crystal  space group  method  result
HfAu3  Pmmn  BEEF-vdW  cell volume 150.0 Å³; number of formula units Z 2
In4GaSb5  I-4, no. 82  r2SCAN+SOC  cell volume 677.0 Å³; number of formula units Z 2
KZn2AlS4  I-42m, no. 121  DFT (r2SCAN)  cell volume (16 atoms) 353.4 Å³
BaFe2P2  I4/mmm, no. 139  rev-vdW-DF2  cell volume (Z = 2) 179.5 Å³; volume per atom 17.95 Å³
GaBiSe4  Cmmm  WC  cell volume (12 atoms) 331.6 Å³; volume per atom 27.63 Å³
AlAs  -  WC  cell volume 183.5 Å³; number of atoms in the cell 8
Zn3BeTe4  R3m, no. 160  r2SCAN+rVV10  cell volume (hexagonal axes) 640.8 Å³; number of formula units Z 3
TaNbC2  C2/c, no. 15  PET-OMAD-S (machine-learned potential)  cell volume 351.6 Å³; number of formula units Z 8
KZn4P3  P4/mmm  DFT (r2SCAN)  cell volume 159.7 Å³; number of formula units Z 1
CeSi  Pnma, no. 62  DFT (r2SCAN)  cell volume 195.6 Å³; number of formula units Z 4; volume per atom 24.45 Å³
Cs2AsBrCl4  I4mm  r2SCAN+rVV10  cell volume 545.8 Å³; number of atoms in the cell 16
SnIrO4  Pmmm  r2SCAN+rVV10  cell volume 405.4 Å³; number of atoms in the cell 36
Sc3Ru2Ir  P4/mmm  DFT (r2SCAN)  cell volume (6 atoms) 97.97 Å³
Ag2ZnAuF6  P-1, no. 2  DFT (r2SCAN)  cell volume (10 atoms) 136.6 Å³
Mn2PtAu6  C2/m, no. 12  DFT (r2SCAN)  cell volume (18 atoms) 301.1 Å³
AuSbO2  R-3m, no. 166  SevenNet-l3i5 (machine-learned potential)  cell volume (hexagonal axes, 12 atoms) 186.7 Å³
Bi2RuFeO6  P4/mmm, no. 123  MACE-MPA-0 (machine-learned potential)  cell volume 125.3 Å³; number of atoms in the cell 10
HfTi2VO8  Cmmm  DFT (PBEsol)  cell volume 256.1 Å³; number of atoms in the cell 24; volume per atom 10.67 Å³
YSc2Mg2  Cmcm, no. 63  DFT (r2SCAN)  cell volume (Z = 4) 507.8 Å³
TbN  Fm-3m  AM05  cell volume 116.8 Å³; number of atoms in the cell 8
La3Co2Sn7  Cmmm, no. 65  DFT (r2SCAN)  cell volume (24 atoms) 593.5 Å³
SrBi2TiO6  R3, no. 146  SevenNet-0 (machine-learned potential)  cell volume (hexagonal axes, 30 atoms) 462.1 Å³
Tl2Mn2InS6  C2/m, no. 12  DFT (r2SCAN)  cell volume 507.3 Å³; number of atoms in the cell 22
Al3BN4  P3m1, no. 156  DFT (PBEsol)  cell volume 75.51 Å³; number of atoms in the cell 8